Au6ZnCu (P4/mmm) by SG4 -> unit cell volume 127.3 Å³, number of atoms in the cell 8
BaPbIn2Br6 (#146) by r2SCAN+rVV10 -> unit cell volume (hexagonal axes) 1047 Å³, number of formula units Z 3
W2TaSi2C5 (#156) by r2SCAN meta-GGA -> unit cell volume (Z = 1) 120.9 Å³
TaNbRu3 (#63) by HSE06 hybrid DFT -> unit cell volume 309.3 Å³, number of formula units Z 4
LaNi4Cu (#216) by r2SCAN meta-GGA -> unit cell volume 335.8 Å³, number of atoms in the cell 24
Gd3AsO7 (#62) by r2SCAN meta-GGA -> unit cell volume 559.7 Å³, number of formula units Z 4, volume per atom 12.72 Å³
Fe2SnBr8 (#12) by r2SCAN+U+rVV10 -> unit cell volume 723.8 Å³, number of formula units Z 2, volume per atom 32.90 Å³
ZnInNO (#26) by r2SCAN meta-GGA -> unit cell volume (Z = 2) 109.9 Å³
MoP (#187) by DFT-LDA -> unit cell volume 28.00 Å³, number of atoms in the cell 2, volume per atom 14.00 Å³
CuInSiS4 (#82) by PET-OMat-S+D3(BJ) (machine-learned potential) -> unit cell volume 295.5 Å³, number of formula units Z 2
Si2SeS3 (#66) by r2SCAN+rVV10 -> unit cell volume 1209 Å³, number of atoms in the cell 48
chalcopyrite TlAgSe2 (#122) by PBE0 -> unit cell volume (16 atoms) 468.2 Å³
YAl2N3 (#36) by DFT (PBEsol) -> unit cell volume (24 atoms) 296.7 Å³
Si2CGe (P-4m2) by optB88-vdW -> unit cell volume 61.97 Å³, number of atoms in the cell 4, volume per atom 15.49 Å³
URh2Si2 (Fmmm) by MACE-MPA-0 (machine-learned potential) -> unit cell volume 330.4 Å³, number of atoms in the cell 20
Li2Ni3F12 (#35) by r2SCAN meta-GGA -> unit cell volume (34 atoms) 354.3 Å³
Ba3Co4Ge16 (I4/mmm) by DFT (PBE) -> unit cell volume 923.2 Å³, number of formula units Z 2
ZrTi2Pt3GeSi2 (#8) by DFT (PBEsol) -> unit cell volume 315.1 Å³, number of atoms in the cell 18
RuCoGeSi (#4) by SevenNet-l3i5 (machine-learned potential) -> unit cell volume (8 atoms) 103.8 Å³, volume per atom 12.97 Å³
Na3Cu2OsO6 (#12) by r2SCAN meta-GGA -> unit cell volume 263.3 Å³, number of formula units Z 2
RuBiSe (#14) by DFT (PBEsol) -> unit cell volume (12 atoms) 248.6 Å³
Co2Ag3Al2 (#2) by DFT (PBEsol) -> unit cell volume 97.77 Å³, number of formula units Z 1
chalcopyrite ZnGeP2 (I-42d) by r2SCAN+rVV10 -> unit cell volume 315.4 Å³, number of atoms in the cell 16
zinc-blende GaBi by rSCAN -> unit cell volume (8 atoms) 255.8 Å³
Y3Rh2In3 (#189) by r2SCAN meta-GGA -> unit cell volume (8 atoms) 182.2 Å³
CaMg6La (#187) by PET-OMat-S (machine-learned potential) -> unit cell volume 217.1 Å³, number of formula units Z 1
AgSr2Br5 (#15) by r2SCAN meta-GGA -> unit cell volume (Z = 4) 963.1 Å³
Zr2FeRh (#65) by r2SCAN meta-GGA -> unit cell volume 273.3 Å³, number of atoms in the cell 16
LiLaSn2O6 (#146) by r2SCAN meta-GGA -> unit cell volume (hexagonal axes) 375.6 Å³, number of atoms in the cell 30
Cs2MgH4 (I4/mmm) by PET-OMat-S (machine-learned potential) -> unit cell volume 282.6 Å³, number of atoms in the cell 14, volume per atom 20.19 Å³
GaAlO3 (#161) by PET-OMat-S+D3(BJ) (machine-learned potential) -> unit cell volume (hexagonal axes) 276.5 Å³, number of atoms in the cell 30
TiV2Ga (#40) by r2SCAN meta-GGA -> unit cell volume (Z = 4) 236.5 Å³